{"compound": "CoFeV4O12", "space_group": "P1", "method": "r²SCAN+U", "C45 [GPa]": -3.4, "C46 [GPa]": -2.3, "C56 [GPa]": 4.8}
{"compound": "SrCo2Ga5", "space_group": "Immm", "system": "neutral Ga vacancy (8-fold site), 32-atom cell", "method": "GGA-PBEsol", "density of electronic states g(E) within roughly 0.4 eV on either side of the Fermi level [states/eV per atom]": 0.648}
{"compound": "Rb2Cu3F8", "space_group": "C2/m", "method": "r²SCAN", "n-type DOS effective mass [m_0]": 19, "effective conduction band density of states (300 K) [cm^-3]": 2.1e+21, "energy separation to the next conduction band of the same spin [eV]": 0.13, "m_h* [m_0]": 17, "hole DOS effective mass [m_0]": 18, "effective density of states for holes at T = 300 K [cm^-3]": 1.9e+21}
{"compound": "beta-Zr2N2S", "system": "mobile holes (h⁺)", "method": "HSE06 + SOC", "(PF/τ)_max (300 K) [×10¹⁰ W/(m K² s)]": 2.8, "(PF/τ)_max (600 K) [×10¹⁰ W/(m K² s)]": 6.9}
{"compound": "La2Zn", "space_group": "I4/mmm", "method": "r²SCAN", "energy width ΔE of the hyperbolic window [eV]": 0.00, "average interband ε₂ between 800 and 2500 nm": 37}
{"compound": "LiBaPb2", "space_group": "P2_1/m", "method": "r²SCAN", "shortest Li–Pb distance [angstrom]": 2.84, "shortest Ba–Pb distance [angstrom]": 3.70}
{"compound": "iron monoxide (FeO)", "space_group": "I4/mmm", "system": "cell parameters taken from FeN", "method": "HSE03", "calculated bandgap energy [eV]": 0.0}
{"compound": "Pb3FeF9·H2O", "space_group": "P-1", "method": "r²SCAN+U shifted to the HSE06 gap", "refractive index in the long-wavelength limit": 1.75, "electronic part of the relative permittivity (ε_el)": 3.06, "real part of the complex refractive index at 589 nm": 1.78, "zero-frequency electronic birefringence Δn(0)": 0.013, "birefringence at a wavelength of 589 nm": 0.015, "ν_d": 36}
{"compound": "AgBSe2", "space_group": "I-42d", "system": "electrons", "method": "r²SCAN + SOC", "(PF/τ)_max (300 K) [×10¹⁰ W/(m K² s)]": 18, "(PF/τ)_max (600 K) [×10¹⁰ W/(m K² s)]": 48, "(PF/τ)_max (900 K) [×10¹⁰ W/(m K² s)]": 75}
{"compound": "CaGa2O4", "space_group": "P21/c", "system": "neutral O vacancy, site 4e at 0.14 0.74 0.07, O-rich", "method": "r²SCAN", "defect formation energy (no ionic relaxation) [eV]": 4.93, "change in net magnetic moment [μB]": 0.0}
{"compound": "magnesium dioxide (MgO2)", "space_group": "Pa-3", "method": "r²SCAN+D4", "volume per atom [A^3/atom]": 9}
{"compound": "Ca4YIn5", "space_group": "P4/mmm", "method": "r²SCAN", "resistivity × MFP, worst axis [×10⁻¹⁶ Ω m²]": 20.3}
{"compound": "WMoS4", "space_group": "P-6m2", "system": "temperature: 300, mass of: W, mass: 96.0", "method": "Boltzmann equation in r²SCAN+rVV10, with W's mass set to 96", "relative coherence contribution to the lattice thermal conductivity at 300 K (BTE, r2SCAN, one element's mass changed) [%]": 0.04, "relative weight of four-phonon processes in the scattering of heat-conducting phonons at 300 K after changing the mass of one atomic species (r2SCAN Boltzmann transport) [%]": 2.0, "κ-weighted median phonon MFP at 300 K with mass substitution on one element (Boltzmann transport, r2SCAN meta-GGA) [nm]": 186.3, "lattice thermal conductivity along the a axis at 300 K from the Boltzmann transport equation in r2SCAN with the atomic mass of one element changed [W m⁻¹ K⁻¹]": 117.41, "b-axis lattice thermal conductivity at 300 K (BTE, r2SCAN) with the atomic mass of one element changed [W m⁻¹ K⁻¹]": 117.41, "lattice thermal conductivity along the c axis at 300 K (BTE, r2SCAN, one element's mass modified) [W m⁻¹ K⁻¹]": 3.16}
{"compound": "BaCu4TiO(PO4)4", "space_group": "P42_12", "method": "r²SCAN+U", "energy above hull (E_hull) [meV atom⁻¹]": 0.0, "theoretical density [g cm⁻³]": 4.21}
{"compound": "CsYSe2", "space_group": "R-3m", "method": "LDA", "calculated bandgap energy [eV]": 1.7}
{"compound": "rhombohedral Al2O3(01-12)/cubic TaN(100)", "method": "r²SCAN+rVV10", "remark": "this method missed its lab check", "clamped-ion relative permittivity of the film in the thickness direction": 3.11}
{"compound": "YWO4", "space_group": "Cmmm", "method": "r²SCAN+U", "C11 [GPa]": 416, "C12 [GPa]": 37.5, "C13 [GPa]": 177, "C22 [GPa]": 331, "C23 [GPa]": 104, "C33 [GPa]": 416}
{"compound": "Ca2Co5C4", "space_group": "Fmmm", "method": "r²SCAN", "R(450 nm) [%]": 47, "R(550 nm) [%]": 48, "R(633 nm) [%]": 48, "R(650 nm) [%]": 48}
{"compound": "Ca2PbCoCl8", "space_group": "P2/m", "method": "r²SCAN+U+rVV10", "absolute local spin moment on Co including SOC [μB]": 2.70}
{"compound": "VMnNi6", "space_group": "P4/mmm", "method": "r²SCAN", "unscreened free-carrier plasma energy ħω_p [eV]": 3.02, "smallest principal value of unscreened ħω_p [eV]": 2.48, "ħω of the lowest plasmon [eV]": 10.83, "−ε_1/ε_2 at 633 nm": 0.23, "α_s (opaque sample) [%]": 32, "visible transmittance T_vis at a film thickness of 10 nm [%]": 11}
{"compound": "P63/mmc InSe(0001) on P3121 Te(10-10)", "method": "r²SCAN+rVV10 with HSE06 band edges", "valence-band offset (InSe minus Te) [eV]": -0.964, "conduction-band offset (InSe minus Te) [eV]": -0.254}
{"compound": "Ga2Al4Sb3As3", "space_group": "C2", "method": "r²SCAN+rVV10", "G [GPa]": 39, "Young's modulus E [GPa]": 97}
{"compound": "C2H6N2O2", "space_group": "P2_1/c", "method": "r²SCAN+rVV10", "energy above hull (E_hull) [meV atom⁻¹]": 257, "cohesive energy (E_coh) [eV atom⁻¹]": 4.14, "theoretical density [g cm⁻³]": 1.51}
{"compound": "diarsenic trisulfide (As2S3)", "space_group": "Pnma", "method": "r²SCAN+rVV10", "n-type DOS effective mass [m_0]": 1.6, "effective conduction band density of states (300 K) [cm^-3]": 5.2e+19, "energy distance from the lowest conduction band to the next [eV]": 0.00, "m_h* [m_0]": 1.8, "hole DOS effective mass [m_0]": 5.9, "effective density of states for holes at T = 300 K [cm^-3]": 3.6e+20}